Computed values

| Formula | Symmetry | Method | PDOS(EF) of strontium 4d orbitals per eV per atom of Sr | PDOS(EF) of palladium 4d orbitals per eV per atom of Pd | PDOS(EF) of indium 5s orbitals per eV per atom of In | PDOS(EF) of indium 5p orbitals per eV per atom of In |
|---|---|---|---|---|---|---|
| Sr2Pd3In | No. 166 | r²SCAN | 0.29 | 0.19 | 0.041 | 0.85 |